* Ca5 In2 (space group R-3m): DFT (r2SCAN) imaginary dielectric function ε_2 (interband only) at 3 eV 7.1, imaginary dielectric function ε_2 (interband only) at 5 eV 3.1
* Ir1 Pt1 Te4 (space group P2/m): r2SCAN+rVV10 imaginary dielectric function ε_2 (interband only) at 3 eV 13, imaginary dielectric function ε_2 (interband only) at 5 eV 7.8
* ErNiB4 (space group I4/mmm): DFT (r2SCAN) imaginary dielectric function ε_2 (interband only) at 3 eV 9.7, imaginary dielectric function ε_2 (interband only) at 5 eV 7.3
* Al4 Pt2 Sc1 (space group Pnma): DFT (r2SCAN) imaginary dielectric function ε_2 (interband only) at 3 eV 12, imaginary dielectric function ε_2 (interband only) at 5 eV 7.3
* Ca4 In3 Pd1 (space group P4/mmm): DFT (r2SCAN) imaginary dielectric function ε_2 (interband only) at 3 eV 7.4, imaginary dielectric function ε_2 (interband only) at 5 eV 4.2
* Ir1 Pt1 Zn2 (space group P4/mmm): DFT (r2SCAN) imaginary dielectric function ε_2 (interband only) at 0.5 eV 26, imaginary dielectric function ε_2 (interband only) at 0.75 eV 24, imaginary dielectric function ε_2 (interband only) at 1 eV 22, imaginary dielectric function ε_2 (interband only) at 1.25 eV 24, imaginary dielectric function ε_2 (interband only) at 1.5 eV 20, imaginary dielectric function ε_2 (interband only) at 2 eV 20
* Hf6NiSb2 (space group P-62m): DFT (r2SCAN) imaginary dielectric function ε_2 (interband only) at 3 eV 14, imaginary dielectric function ε_2 (interband only) at 5 eV 10
* Au5 Bi4 Cu1 (space group I4): DFT (r2SCAN) imaginary dielectric function ε_2 (interband only) at 0.5 eV 129, imaginary dielectric function ε_2 (interband only) at 0.75 eV 103, imaginary dielectric function ε_2 (interband only) at 1 eV 74, imaginary dielectric function ε_2 (interband only) at 1.25 eV 47, imaginary dielectric function ε_2 (interband only) at 1.5 eV 30, imaginary dielectric function ε_2 (interband only) at 2 eV 20
* Bi2 La3 Rh4 Sb2 (space group P-3m1): DFT (r2SCAN) imaginary dielectric function ε_2 (interband only) at 3 eV 12, imaginary dielectric function ε_2 (interband only) at 5 eV 8.2
* Ca1 Ga4 Ir1 (space group Pmma): DFT (r2SCAN) imaginary dielectric function ε_2 (interband only) at 3 eV 18, imaginary dielectric function ε_2 (interband only) at 5 eV 8.2
* As1 Ge2 Pd6 (space group P-62m): DFT (r2SCAN) imaginary dielectric function ε_2 (interband only) at 3 eV 11, imaginary dielectric function ε_2 (interband only) at 5 eV 7.7
* Ir1 Pt5 (space group Cmmm): DFT (r2SCAN) imaginary dielectric function ε_2 (interband only) at 0.5 eV 190, imaginary dielectric function ε_2 (interband only) at 0.75 eV 82, imaginary dielectric function ε_2 (interband only) at 1 eV 56, imaginary dielectric function ε_2 (interband only) at 1.25 eV 40, imaginary dielectric function ε_2 (interband only) at 1.5 eV 32, imaginary dielectric function ε_2 (interband only) at 2 eV 23